First-principles data

[HSE06 with spin–orbit coupling] rock salt tin monotelluride in Fm-3m, electrons in the conduction band: thermoelectric power at 900 K and a carrier density of 1e+18 cm⁻³ = 53 μV K⁻¹, thermoelectric power at 900 K and a carrier density of 1e+19 cm⁻³ = -26 μV K⁻¹, thermoelectric power at 900 K and a carrier density of 1e+20 cm⁻³ = -238 μV K⁻¹, thermoelectric power at 900 K and a carrier density of 1e+21 cm⁻³ = -147 μV K⁻¹